Calculations on H at an interstitial site in Mg2ZnSe2S [Cmc21] with r²SCAN with HSE06 band edges yield a (1−/1+) thermodynamic transition level above the valence band edge of 2.07 eV and a (1−/1+) thermodynamic transition level below the conduction band edge of 1.47 eV. Calculations on CaPdGa2 [Cmcm] with r²SCAN yield a reflectance trough wavelength of 520 nm and a reflectance at the dip of 49 %. With r²SCAN, we obtain for the 121Sb nuclear gamma resonance (NGR) spectrum of CuZnSb [F-43m] a Sb IS vs. InSb of 0.11 mm/s and an e²qQ for Sb of 0.00 mm/s. With evGW0, we obtain for KGe2N3 [Cmc21] a theoretical band-gap energy of 3.79 eV. With PBEsol, we obtain for Sc2AuAl4Ge2 [I4/mmm] (in the unit cell of Sc2NiAl4Ge2) a DOS within ~0.2 eV of E_F of 0.376 states/eV per atom. With r²SCAN, we obtain for L21 Ni2NbAl a dominant Raman mode frequency of 117 1/cm. Calculations on In19Sn13.1Ge4.4O63.5 glass with r²SCAN+rVV10 (remark: a learned potential made the glass) yield a density d of 6.54 g/cc. With r²SCAN+U+rVV10, we obtain for C8H14CoO12 [P-1] an E_form of -0.87 eV per atom. With r²SCAN+SOC, we obtain for Li2MgPb [Fm-3m] (remark: The undoped crystal's own electrons and holes change the coefficient by 10 μV/K or more up to 10²¹ per cm³ at 300 K, up to 10²¹ at 600 K and up to 10²¹ at 900 K, and the second set's often at heavier doping and lower temperature too. Those values hang on the overlap, and on giving electrons and holes the same relaxation time. r2SCAN can close a real gap. HSE06 gives these bands no gap) a Seebeck coefficient at zero doping and T = 300 K of 2 μV/K, a Seebeck coefficient at zero doping and T = 600 K of 3 μV/K and a Seebeck coefficient at zero doping and T = 900 K of 4 μV/K. With r²SCAN, we obtain for VCu4 [C2/m] (remark: not the ground state) a B_0 of 149 GPa. With r²SCAN, we obtain for LaRh3PtB [P6/mmm] a N(E_F) including spin-orbit coupling of 0.76 per eV per atom and a cohesive energy E_c including the spin-orbit interaction of 5.87 eV per atom. Calculations on amorphous Si55P30K15 oxide with r²SCAN+rVV10 (remark: a learned potential made the glass; the cells have voids) yield a density d of 2.28 g/cc. With r²SCAN, we obtain for ZnGe12Si16P3 [P1] an intraband plasma frequency of 1.55 eV, an rms Fermi velocity ⟨v_F²⟩^(1/2) of 3.56 ×10⁵ m/s, an electrical resistivity times electron MFP of 78.8 ×10⁻¹⁶ Ω m², an ω_p,min of 0.92 eV, a ħω_p (max) of 2.28 eV and a resistivity–mean free path product along the best axis of 40.3 ×10⁻¹⁶ Ω m². With r²SCAN, we obtain for RbCr2RhO8 [C2/m] a Cr quadrupolar coupling constant C_Q (absolute value) of 6.05 MHz, a highest pure quadrupole resonance frequency of chromium of 3.12 MHz, a principal EFG component V_zz at the Rh site of -3.66 ×10²¹ V/m² and a η of the EFG at Rh of 0.19. With r²SCAN, we obtain for SnGe5Pb2 [Cmm2] (remark: without LO-TO splitting) a highest optical phonon frequency at Γ of 233 1/cm. Calculations on CsRb2Mo3F12 [R-3m] with r²SCAN+U yield a theoretical direct band gap of 3.83 eV. Calculations on Y3Pd [Pnma] with r²SCAN+rVV10 yield a net spin moment of 0.17 μB per atom. Calculations on arsenic trioxide [P21] (T = 300 K) with r²SCAN+rVV10 yield a κ_L,b of 2.3 W m⁻¹ K⁻¹. Calculations on Mo on the In site in In2O3 glass (averaged over sites, E_F = E_VBM, chemical potentials from bcc Mo and tetragonal In) with r²SCAN (remark: the same calculation in HSE06 failed its lab check; a learned potential made the glass) yield a formation energy in charge state +3 of -5.17 eV and a formation energy in charge state +2 of -3.84 eV. Calculations on AgInGa4Te8 [C2] (T = 600 K) with r²SCAN+rVV10 yield a phonon frequency below which 50% of the heat is carried of 24 1/cm and a phonon frequency below which 90% of the heat is carried of 52 1/cm. Calculations on MgPd6In8 [R-3] with r²SCAN yield a reflectance trough wavelength of 470 nm and a reflectance at the dip of 53 %. Calculations on conduction electrons in ordered Mg0.8Zn0.2Se [R3m] with r²SCAN+SOC yield a thermoelectric power (TEP) at 900 K with doping of 1e+18 per cubic centimetre of -444 μV/K, a thermoelectric power (TEP) at 900 K with doping of 1e+19 per cubic centimetre of -251 μV/K and a thermoelectric power (TEP) at 900 K with doping of 1e+20 per cubic centimetre of -84 μV/K. With r²SCAN+U, we obtain for CrSnSbO6 [P42nm] a Cr 3d orbital occupancy per atom of 4.0, a centroid of the occupied Cr 3d PDOS (E_VBM = 0) of -2.08 eV, a Sn 5s orbital occupancy per atom of 0.6, a centroid of the occupied Sn 5s PDOS (E_VBM = 0) of -7.27 eV, a Sn 5p orbital occupancy per atom of 0.9 and a centroid of the occupied Sn 5p PDOS (E_VBM = 0) of -4.80 eV. Calculations on Ca2Ir3Ga [R-3m] with r²SCAN yield a N(E_F) including spin-orbit coupling of 0.85 per eV per atom.